DFT results

Cu3TaTe3Se (#160); r2SCAN and r2SCAN+rVV10; refractive indices for light polarised (across c): 2.916; refractive indices for light polarised (along c): 2.829
SeO2 (P212121); r2SCAN and r2SCAN+rVV10; refractive indices for light polarised (along a): 2.073; refractive indices for light polarised (along b): 1.824; refractive indices for light polarised (along c): 2.113; vs expt.: SeO2 (P42/mbc): refractive index 1.76 (at 589 nm, in the basal plane), refractive index 1.76 (at 589 nm)